First-principles data

| compound | symmetry | theory | result |
|---|---|---|---|
| CaTi₂Pt₂ | I4/mmm | r²SCAN | average QTAIM atomic volume of Ca 14.2 Å³; average QTAIM atomic volume of Ti 11.4 Å³; average QTAIM atomic volume of Pt 31.8 Å³ |
| Co₅Al₂GeB₂ | P4/mbm | r²SCAN | average QTAIM atomic volume of Co 12.2 Å³; average QTAIM atomic volume of Al 5.2 Å³; average QTAIM atomic volume of Ge 12.6 Å³; average QTAIM atomic volume of B 8.2 Å³ |
| CuTiTeO₆ | C2/c | r2SCAN+U | average QTAIM atomic volume of Cu 10.2 Å³; average QTAIM atomic volume of Ti 6.8 Å³; average QTAIM atomic volume of Te 8.4 Å³; average QTAIM atomic volume of O 12.7 Å³ |
| NaCuPd₂F₈ | C2/m | r2SCAN+U | average QTAIM atomic volume of Na 7.9 Å³; average QTAIM atomic volume of Cu 9.1 Å³; average QTAIM atomic volume of Pd 14.4 Å³; average QTAIM atomic volume of F 13.7 Å³ |
| C₁₄H₁₄Cl₂N₂O₄ | P2₁ | r2SCAN+rVV10 | average QTAIM atomic volume of C 8.6 Å³; average QTAIM atomic volume of H 5.8 Å³; average QTAIM atomic volume of O 16.5 Å³; average QTAIM atomic volume of N 13.0 Å³; average QTAIM atomic volume of Cl 30.2 Å³ |
| C₈H₁₀N₂O₄ | P1̄ | r2SCAN+rVV10 | average QTAIM atomic volume of C 8.3 Å³; average QTAIM atomic volume of H 4.2 Å³; average QTAIM atomic volume of O 16.3 Å³; average QTAIM atomic volume of N 14.9 Å³ |
| BaMg₂RhGa | P4/mmm | r²SCAN | average QTAIM atomic volume of Ba 30.7 Å³; average QTAIM atomic volume of Mg 10.9 Å³; average QTAIM atomic volume of Rh 46.3 Å³; average QTAIM atomic volume of Ga 26.2 Å³ |
| Na3Np2VSe6 | C2/m | r²SCAN | average QTAIM atomic volume of Na 9.7 Å³; average QTAIM atomic volume of Np 21.1 Å³; average QTAIM atomic volume of V 12.8 Å³; average QTAIM atomic volume of Se 36.0 Å³ |